First-principles data

orthorhombic HgCdAsBr (No. 51); r²SCAN+rVV10; K/μ: 2.89; longitudinal sound velocity vL: 2.48 km s⁻¹; vt: 1.21 km s⁻¹; mean sound speed: 1.36 km s⁻¹; Debye temperature: 129 K; minimum lattice contribution to the thermal conductivity: 0.28 W/(m K)
orthorhombic LaIrAl (No. 62); r²SCAN (remark: metallic, and in good metals electrons carry most of the heat); K/μ: 2.24; longitudinal sound velocity vL: 3.99 km s⁻¹; vt: 2.11 km s⁻¹; mean sound speed: 2.36 km s⁻¹; Debye temperature: 255 K; minimum lattice contribution to the thermal conductivity: 0.60 W/(m K)
orthorhombic Ca3Al2As4 (No. 58); r²SCAN; K/μ: 1.50; longitudinal sound velocity vL: 5.15 km s⁻¹; vt: 3.06 km s⁻¹; mean sound speed: 3.39 km s⁻¹; Debye temperature: 349 K; minimum lattice contribution to the thermal conductivity: 0.75 W/(m K)
tetragonal LaRhPdSbAs (No. 129); r²SCAN (remark: metallic, and in good metals electrons carry most of the heat); K/μ: 2.87; longitudinal sound velocity vL: 4.50 km s⁻¹; vt: 2.19 km s⁻¹; mean sound speed: 2.46 km s⁻¹; Debye temperature: 267 K; minimum lattice contribution to the thermal conductivity: 0.66 W/(m K)
BeTe (P42/mnm); r²SCAN; K/μ: 2.03; longitudinal sound velocity vL: 4.31 km s⁻¹; vt: 2.35 km s⁻¹; mean sound speed: 2.62 km s⁻¹; Debye temperature: 272 K; minimum lattice contribution to the thermal conductivity: 0.61 W/(m K)
rhombohedral La3MoO6 (No. 148); r²SCAN+U; K/μ: 3.23; longitudinal sound velocity vL: 5.36 km s⁻¹; vt: 2.51 km s⁻¹; mean sound speed: 2.82 km s⁻¹; Debye temperature: 330 K; minimum lattice contribution to the thermal conductivity: 0.89 W/(m K)
tetragonal Y2Ni3IrAs4 (No. 115); r²SCAN (remark: metallic, and in good metals electrons carry most of the heat); K/μ: 3.78; longitudinal sound velocity vL: 4.73 km s⁻¹; vt: 2.09 km s⁻¹; mean sound speed: 2.36 km s⁻¹; Debye temperature: 276 K; minimum lattice contribution to the thermal conductivity: 0.77 W/(m K)
monoclinic RhPSe (No. 14); r²SCAN; K/μ: 1.67; longitudinal sound velocity vL: 6.17 km s⁻¹; vt: 3.56 km s⁻¹; mean sound speed: 3.95 km s⁻¹; Debye temperature: 457 K; minimum lattice contribution to the thermal conductivity: 1.1 W/(m K)
VMn2Zn (P4/mmm); r²SCAN (remark: metallic, and in good metals electrons carry most of the heat); K/μ: 1.28; longitudinal sound velocity vL: 5.57 km s⁻¹; vt: 3.45 km s⁻¹; mean sound speed: 3.80 km s⁻¹; Debye temperature: 469 K; minimum lattice contribution to the thermal conductivity: 1.2 W/(m K)
monoclinic Pd3AgSb (No. 11); r²SCAN (remark: metallic, and in good metals electrons carry most of the heat); K/μ: 5.89; longitudinal sound velocity vL: 3.88 km s⁻¹; vt: 1.44 km s⁻¹; mean sound speed: 1.64 km s⁻¹; Debye temperature: 191 K; minimum lattice contribution to the thermal conductivity: 0.58 W/(m K)
orthorhombic Gd2(CN2)NBr (No. 65); r²SCAN; K/μ: 2.51; longitudinal sound velocity vL: 4.60 km s⁻¹; vt: 2.35 km s⁻¹; mean sound speed: 2.63 km s⁻¹; Debye temperature: 307 K; minimum lattice contribution to the thermal conductivity: 0.79 W/(m K)
monoclinic MgCd(NO2)4·2H2O (No. 15); r²SCAN; K/μ: 2.43; longitudinal sound velocity vL: 4.01 km s⁻¹; vt: 2.07 km s⁻¹; mean sound speed: 2.32 km s⁻¹; Debye temperature: 303 K; minimum lattice contribution to the thermal conductivity: 0.88 W/(m K)
tetragonal Ag2AlBS4 (No. 82); r²SCAN; K/μ: 3.57; longitudinal sound velocity vL: 5.17 km s⁻¹; vt: 2.34 km s⁻¹; mean sound speed: 2.63 km s⁻¹; Debye temperature: 296 K; minimum lattice contribution to the thermal conductivity: 0.78 W/(m K)
orthorhombic ScHf2NiIr2Al3 (No. 38); r²SCAN (remark: metallic, and in good metals electrons carry most of the heat); K/μ: 2.81; longitudinal sound velocity vL: 4.77 km s⁻¹; vt: 2.34 km s⁻¹; mean sound speed: 2.63 km s⁻¹; Debye temperature: 308 K; minimum lattice contribution to the thermal conductivity: 0.81 W/(m K)
Y4BTe3 (Cmmm); r²SCAN+rVV10 (remark: metallic, and in good metals electrons carry most of the heat); K/μ: 1.58; longitudinal sound velocity vL: 4.66 km s⁻¹; vt: 2.73 km s⁻¹; mean sound speed: 3.03 km s⁻¹; Debye temperature: 301 K; minimum lattice contribution to the thermal conductivity: 0.63 W/(m K)
BaMoSbO6 (P312); r²SCAN+U; K/μ: 2.47; longitudinal sound velocity vL: 5.12 km s⁻¹; vt: 2.63 km s⁻¹; mean sound speed: 2.94 km s⁻¹; Debye temperature: 350 K; minimum lattice contribution to the thermal conductivity: 0.92 W/(m K)